Simulation summary

## RbGa3Br8 (rubidium gallium bromide) (space group C2/m)
r2SCAN+rVV10 results
shortest Ga–Br distance: 2.32 angstrom
shortest Rb–Br distance: 3.44 angstrom

## C15 Ni2Hf
r²SCAN results
mass per unit volume: 12.15 g/cm3
energy above the convex hull of competing phases: 42 meV per atom
E_coh: 5.68 eV atom⁻¹
density of states at the Fermi level: 0.57 per eV per atom

## Mg8Ir4B (space group Fd-3m)
r²SCAN results
elastic stiffness constant C11: 150 GPa
elastic stiffness constant C12: 68.7 GPa
elastic stiffness constant C44: 36.0 GPa

## MoTiTe3F (space group P3m1)
r2SCAN+rVV10 and HSE06 results
ion-clamped dielectric constant: 16.7
lattice contribution to the static dielectric constant: 2.78
index of refraction: 4.09
birefringence: 2.248
electronic zero-frequency reflectivity R(0): 0.369
electronic polarizability αe: 27.0 Å³ per formula unit

## Sr2MgBiP (strontium magnesium bismuth phosphide) (space group Cmc2_1)
r2SCAN and r2SCAN+rVV10 results
remark: signs depend on the cell's orientation
ionic part of the EO coefficient r23: 1.63 pm/V
ionic part of the EO coefficient r42: 0.73 pm/V
ionic part of the EO coefficient r51: -0.26 pm/V
ionic part of the EO coefficient r33: -0.50 pm/V
ionic part of the EO coefficient r13: 0.69 pm/V

## SiCl2F3I (space group Cmce), under an applied pressure of 2 GPa
HSE06+D3(BJ) results
me*: 1.29 m0

## CoCs2SiO4 (space group Cmc2_1)
r2SCAN+U results
formation energy: -2.26 eV atom⁻¹

## C15H18Cl2O (space group C2)
r2SCAN+rVV10 results
shortest C–H distance: 1.08 angstrom
shortest C–O distance: 1.33 angstrom
shortest C–C distance: 1.34 angstrom
shortest C–Cl distance: 1.74 angstrom